First-principles data

At the r²SCAN level, BaZn(CO3)2 (R-3) shows a calculated dE_g^dir/d ln V of 2.54 eV and a bulk modulus of 70.2 GPa.
At the r2SCAN+rVV10 level, ordered Mg0.5Hg0.5Se (C2/m) shows a calculated dE_g^dir/d ln V of 0.18 eV and a bulk modulus of 24.5 GPa.